Calculated properties

| formula | space group | theory | result |
|---|---|---|---|
| YAg₂SnCl₈ | P2/m | r2SCAN+rVV10 | interband ε2 (3 eV) 0.33; interband ε2 (5 eV) 2.1 |
| Sb₃Se₄ | C2/m | r2SCAN+rVV10 | interband ε2 (3 eV) 17; interband ε2 (5 eV) 7.1 |
| Hf4C2BiAs | P-6m2 | r²SCAN | interband ε2 (0.5 eV) 50; interband ε2 (0.75 eV) 37; interband ε2 (1 eV) 42; interband ε2 (1.25 eV) 32; interband ε2 (1.5 eV) 23; interband ε2 (2 eV) 17 |
| SmNiZn | P6̄2m | r²SCAN | interband ε2 (0.5 eV) 99; interband ε2 (0.75 eV) 59; interband ε2 (1 eV) 40; interband ε2 (1.25 eV) 30; interband ε2 (1.5 eV) 21; interband ε2 (2 eV) 18 |
| TaGa₂Al | I4/mmm | r²SCAN | interband ε2 (3 eV) 34; interband ε2 (5 eV) 19 |
| MgRu₂Si | Cmcm | r²SCAN | interband ε2 (3 eV) 9.7; interband ε2 (5 eV) 7.7 |
| Zr4Rh5Ir | C2/m | r²SCAN | interband ε2 (3 eV) 21; interband ε2 (5 eV) 15 |
| Hf₄ZnGa₃ | Pmm2 | r²SCAN | interband ε2 (0.5 eV) 36; interband ε2 (0.75 eV) 30; interband ε2 (1 eV) 26; interband ε2 (1.25 eV) 21; interband ε2 (1.5 eV) 18; interband ε2 (2 eV) 12 |